First-principles data

formula	space group	system	functional	remark	result
Zn₃Au₄Zr	R-3m, #166	-	r2SCAN meta-GGA	-	wavelength (dip in reflectance) 540 nm; reflectance (dip in reflectance) 52 %
C₂₀Cl₁₄N₄	P-1, #2	at p = 3 GPa	rVV10	-	hole mass (harmonic mean over directions) 3.538 m_e
SnHfO₄	Cmmm, #65	at 600 kelvin	r2SCAN meta-GGA	-	lattice thermal conductivity (a) 12 W/(m K); lattice thermal conductivity (b) 11 W/(m K); lattice thermal conductivity (c) 21 W/(m K)
CrPt3As2	Ibam	-	HSE06 hybrid DFT	not the ground state	magnetic moment 0.53 μB/atom
CdCuLuAs₂	P3m1, #156	in the unit cell of LuCuZnAs₂	r2SCAN+D3(BJ)	-	calculated smallest direct gap 1.027 eV
C3H12AlN	R3m	-	HSE06+D3(BJ)	-	volume 9.1 Å³/atom
Al₃Rh₂Fe	P4/mmm, #123	neutral rhodium monovacancy, relative to the pure elements, supercell of 24 atoms	WC	doubtful: it includes the strain energy of another functional's geometry	formation energy 2.41 eV
Ga₃RuGd	Pm-3m, #221	-	r2SCAN meta-GGA	-	magnetisation 0.31 T; spin polarisation at Fermi level 5 %